Ti6NbCN6 (R3m) (spin-orbit: if heavy) was studied in isotropic Eliashberg theory in r2SCAN, where its isotropic Migdal–Eliashberg critical temperature equals 15.0 K.

Within isotropic Eliashberg theory in r2SCAN, ordered Mg2In2.5Ga0.5 (P-1) is found to have an isotropic Migdal–Eliashberg critical temperature of 1.6 K.

Within isotropic Eliashberg theory in r2SCAN, Ti8C4N (R-3m) is found to have an isotropic Migdal–Eliashberg critical temperature of 0.0 K.

Nb4C3O2 (R-3m) was studied in isotropic Eliashberg theory in r2SCAN, where its isotropic Migdal–Eliashberg critical temperature equals 29.7 K.

Tm3Os (Pnma) was studied in isotropic Eliashberg theory in r2SCAN, where its isotropic Migdal–Eliashberg critical temperature equals 0.2 K.